1. Sc₅Ti₃N₈ (R-3m, rhombohedral): r²SCAN+rVV10 particle elongation (Gibbs–Wulff construction) 1, flatness of the equilibrium crystal shape 1, Wulff area ratio A_{hkl}/A_total for the dominant form 100 %, area-weighted mean surface energy from the Wulff construction 1.679 J m-2, formation energy of a 5 nm nanoparticle -2.007 eV/atom
2. CaSc₂S₄ (Pnma, orthorhombic), 300 K: r2SCAN frequency at 50% cumulative lattice thermal conductivity for 100 nm grains 92 cm^-1, frequency at 90% cumulative lattice thermal conductivity for 100 nm grains 232 cm^-1